Computed values

cubic CaScPt2 intermetallic (space group No. 225), wavelength: 633, thickness: 10
functional: PBEsol, for the best-conducting or the mean polarisation
remark: above a zero of ε1 at 2.91 eV that is too damped to count
first plasmon energy E_p (best-conducting or mean polarisation): 10.94 eV

ZrSSe, 2D slab, two monolayers in the same orientation, sulfur above zirconium
functional: LDA
interlayer binding energy of the bilayer: 0.163 J/m2

rhombohedral sodium lutetium oxide (NaLuO2) (space group No. 166)
functional: r2SCAN, on the structure from HSE06, of the electrons alone, at long wavelengths
r2SCAN refractive index: 1.848
optical birefringence from the r2SCAN functional: 0.209

orthorhombic bismuth selenobromide (space group No. 62)
functional: r2SCAN
V/N: 32.1 Å³/atom

monoclinic nickel manganese fluoride (Ni2Mn3F10) (space group No. 12)
functional: r2SCAN+U
magnetization M: 0.07 Bohr magnetons per atom

monoclinic RhReO2Cl4 (space group No. 12)
functional: PBE
ρ: 4.09 g/cm^3
energy above the convex hull of competing phases: 105 meV/atom
cohesion energy: 4.11 eV/atom

orthorhombic LaCo2GeC (space group No. 63)
functional: PBEsol+DMFT at 600 K with a fixed double counting
magnetic-ion share of the DMFT DOS at the gap edge where that share is smaller (0 if gapless or if a wide band sets the gap): 0.0 %

trigonal indium scandium nitride (InScN2) (space group No. 156)
functional: PBE
Voigt–Reuss–Hill shear modulus: 48.19 GPa
VRH Young's modulus: 128.7 GPa
elastic tensor component C11: 212.7 GPa
elastic tensor component C12: 110.8 GPa
elastic tensor component C13: 94.42 GPa

monoclinic YSc2Se3Cl3 (space group No. 13)
functional: r2SCAN
optical dielectric constant calculated with r2SCAN: 5.21

hexagonal InBO2 (space group No. 176)
functional: r2SCAN
E_f: -1.92 eV/atom

CrVBr4 (space group C2/c)
functional: r2SCAN+U+rVV10
V/N: 26.0 Å³/atom

tetragonal Y2Ag intermetallic (space group No. 139)
functional: r2SCAN
V/N: 27.2 Å³/atom